HSE06 + spin-orbit coupling predicts that hole carriers in rhombohedral ScIn3S6 (R3, no. 146) has a thermoelectric power (TEP) at 300 K with doping of 1e+18 per cubic centimetre of 630 μV/K, a thermoelectric power (TEP) at 300 K with doping of 1e+19 per cubic centimetre of 433 μV/K, a thermoelectric power (TEP) at 300 K with doping of 1e+20 per cubic centimetre of 244 μV/K and a thermoelectric power (TEP) at 300 K with doping of 1e+21 per cubic centimetre of 99 μV/K.